Calculated properties

1. CaGeF6 [R-3m]: r2SCAN unit-cell volume (hexagonal axes, 24 atoms) 276.2 Å³
2. AsFI2 [Cm]: rev-vdW-DF2 unit-cell volume 249.4 Å³, number of formula units Z 2, volume per atom 31.17 Å³
3. Y$_{3}$PdZn$_{2}$ [P$\bar{3}$m1]: r2SCAN+SOC unit-cell volume (Z = 1) 132.8 Å³
4. Cr$_{3}$O$_{4}$(OH)$_{2}$ [Cm]: r2SCAN+U unit-cell volume 189.4 Å³, number of formula units Z 2
5. CaCo2Ge2 [I4/mmm]: PBEsol unit-cell volume (10 atoms) 156.4 Å³, volume per atom 15.64 Å³
6. AlGa3PAs3 [Pm]: LDA unit-cell volume 172.5 Å³, number of formula units Z 1, volume per atom 21.56 Å³
7. CaCu$_{2}$C$_{2}$ [Fddd]: PBEsol unit-cell volume 485.7 Å³, number of atoms in the cell 40, volume per atom 12.14 Å³
8. type-a KCuF$_{3}$: PBEsol unit-cell volume (20 atoms) 261.4 Å³, volume per atom 13.07 Å³
9. KLaZr$_{2}$Se$_{6}$ [P4/mmm]: PET-OMat-S (machine-learned potential) unit-cell volume (Z = 1) 287.2 Å³
10. BeSiP2 [I-42d]: r2SCAN unit-cell volume 267.2 Å³, number of formula units Z 4, volume per atom 16.70 Å³
11. Ni$_{4}$TiPbO$_{8}$ [F$\bar{4}$3m]: r2SCAN (remark: not the ground state) unit-cell volume (56 atoms) 614.9 Å³
12. AgScF$_{4}$ [P4/mmm]: PBEsol unit-cell volume 75.04 Å³, number of atoms in the cell 6, volume per atom 12.51 Å³
13. V$_{3}$GeS$_{4}$O [P$\bar{6}$m2]: PBE unit-cell volume (Z = 1) 155.2 Å³
14. LaPS [Pnma]: r2SCAN+rVV10 unit-cell volume (Z = 8) 553.4 Å³
15. TlCuHg$_{2}$Te$_{4}$ [I$\bar{4}$]: r2SCAN unit-cell volume (Z = 2) 534.7 Å³
16. CmFe$_{2}$ [Fd$\bar{3}$m]: r2SCAN unit-cell volume (24 atoms) 401.5 Å³
17. K$_{4}$STe [R$\bar{3}$m]: PBEsol0 unit-cell volume (hexagonal axes) 689.6 Å³, number of formula units Z 3
18. HfTiO4 [P21]: SevenNet-0 (machine-learned potential) unit-cell volume 129.6 Å³, number of atoms in the cell 12, volume per atom 10.80 Å³
19. Rh4ErGe6 [I-42m]: r2SCAN unit-cell volume 382.4 Å³, number of atoms in the cell 22
20. MoCu3Al2 [P4/mmm]: HSE06 unit-cell volume (Z = 1) 78.91 Å³
21. TaNbW$_{2}$ [Fm$\bar{3}$m]: optB88-vdW unit-cell volume 271.5 Å³, number of formula units Z 4
22. ordered AlP$_{0.8}$As$_{0.2}$ [Imm2]: PET-MAD-S 1.6 (machine-learned potential) unit-cell volume (20 atoms) 419.5 Å³, volume per atom 20.98 Å³
23. NaLi$_{3}$Ta$_{4}$O$_{12}$ [Im$\bar{3}$]: SevenNet-l3i5 (machine-learned potential) unit-cell volume 447.2 Å³, number of atoms in the cell 40
24. WMoS$_{3}$Se [P3m1]: PBE+D3(BJ) unit-cell volume 107.5 Å³, number of formula units Z 1
25. WMoSe$_{4}$ [P$\bar{3}$m1]: optB86b-vdW unit-cell volume 246.6 Å³, number of formula units Z 2
26. Ta4Mo3WN4 [I4mm]: PBEsol unit-cell volume (24 atoms) 292.7 Å³
27. PbSnSeTe [R3m]: PET-OMAD-S (machine-learned potential) unit-cell volume (hexagonal axes) 356.9 Å³, number of formula units Z 3, volume per atom 29.74 Å³
28. LiCu [R$\bar{3}$m]: r2SCAN unit-cell volume (hexagonal axes, 18 atoms) 250.6 Å³, volume per atom 13.92 Å³
29. Ta$_{2}$WCr [P4/mmm]: r2SCAN unit-cell volume (4 atoms) 63.52 Å³, volume per atom 15.88 Å³
30. Mo2GaC [C2/m]: PBEsol (remark: doubtful: it relaxed to a cell whose proportions differ from the given one's by over 8%) unit-cell volume 105.8 Å³, number of atoms in the cell 8
31. 2H-TaS$_{2}$ [P6$_{3}$/mmc]: r2SCAN+D3(BJ) unit-cell volume (6 atoms) 115.4 Å³
32. CsCuVF$_{6}$ [C2/c]: r2SCAN+U unit-cell volume (36 atoms) 562.3 Å³, volume per atom 15.62 Å³